First-principles data

GGA-PBEsol predicts that tetragonal ScLuP2O8 (I-4m2, no. 119) has a longitudinal speed of sound in a polycrystal of 7.126 km/s, a transverse speed of sound in a polycrystal of 3.856 km/s and an elastic Debye temperature of 576.6 K.
PET-OMAD-S (machine-learned potential) predicts that rocksalt ScSb (Fm-3m, no. 225) (P = 3 GPa) has a longitudinal speed of sound in a polycrystal of 4.780 km/s, a transverse speed of sound in a polycrystal of 2.564 km/s and an elastic Debye temperature of 297.7 K.
GGA-PBEsol gives Ta2MoCN2 (Amm2) a longitudinal speed of sound in a polycrystal of 6.813 km/s, a transverse speed of sound in a polycrystal of 3.881 km/s and an elastic Debye temperature of 574.4 K.
PET-OMAD-S (machine-learned potential) gives K2NaInF6 (Fm-3m) a longitudinal speed of sound in a polycrystal of 4.475 km/s, a transverse speed of sound in a polycrystal of 2.490 km/s and an elastic Debye temperature of 328.4 K.
PET-OMAD-S (machine-learned potential) predicts that cubic KH (Fm-3m, no. 225) has a longitudinal speed of sound in a polycrystal of 4.339 km/s, a transverse speed of sound in a polycrystal of 2.670 km/s and an elastic Debye temperature of 312.9 K.
PET-OMAD-S (machine-learned potential) gives B2 RuAl (Pm-3m) (at 12 GPa) a longitudinal speed of sound in a polycrystal of 6.976 km/s, a transverse speed of sound in a polycrystal of 3.711 km/s and an elastic Debye temperature of 532.2 K.
r²SCAN predicts that orthorhombic SiTi3N2 (Amm2, no. 38) has a longitudinal speed of sound in a polycrystal of 7.110 km/s, a transverse speed of sound in a polycrystal of 2.904 km/s and an elastic Debye temperature of 409.6 K.
PET-MAD-S 1.6 (machine-learned potential) predicts that L12 Ir3Nb has a longitudinal speed of sound in a polycrystal of 5.344 km/s, a transverse speed of sound in a polycrystal of 3.259 km/s and an elastic Debye temperature of 436.1 K.
GGA-PBEsol gives rock-salt NaCl (Fm-3m) a longitudinal speed of sound in a polycrystal of 4.581 km/s, a transverse speed of sound in a polycrystal of 2.631 km/s and an elastic Debye temperature of 310.1 K. Measurements on it find a longitudinal speed of sound of 4.63 km/s (298 K), a transverse speed of sound of 2.7 km/s (298 K) and a Debye temperature of 322 K (from elastic constants at 0 K).
GGA-PBEsol predicts that cubic W3V (Fm-3m, no. 225) has a longitudinal speed of sound in a polycrystal of 5.298 km/s, a transverse speed of sound in a polycrystal of 2.778 km/s and an elastic Debye temperature of 374.9 K.
GGA-PBEsol gives cubic Zr4C3N (Pm-3m, no. 221) a longitudinal speed of sound in a polycrystal of 8.433 km/s, a transverse speed of sound in a polycrystal of 5.157 km/s and an elastic Debye temperature of 730.2 K.
GGA-PBEsol gives cubic NbTa3 (Fm-3m, no. 225) a longitudinal speed of sound in a polycrystal of 4.380 km/s, a transverse speed of sound in a polycrystal of 2.048 km/s and an elastic Debye temperature of 263.8 K. Measurements on Nb0.25Ta0.75 (alloy, Im-3m) find a Debye temperature of 260 K.
PET-OMAD-S (machine-learned potential) gives rocksalt YN a longitudinal speed of sound in a polycrystal of 7.301 km/s, a transverse speed of sound in a polycrystal of 4.505 km/s and an elastic Debye temperature of 609.4 K.